Simulation summary

With DFT (r2SCAN), we obtain for CaLaPt4In2 (space group P-6m2) a density of states within about 0.4 eV of the Fermi level of 0.406 states/eV per atom.

Calculations on AlHO<sub>2</sub> (space group Pmn2<sub>1</sub>) with DFT (r2SCAN) yield a rms displacement at 298 K (Al, a) of 0.052 Å, a rms displacement at 298 K (Al, b) of 0.058 Å, a rms displacement at 298 K (Al, c) of 0.056 Å, a rms displacement at 298 K (O, a) of 0.060 Å, a rms displacement at 298 K (O, b) of 0.060 Å and a rms displacement at 298 K (O, c) of 0.060 Å.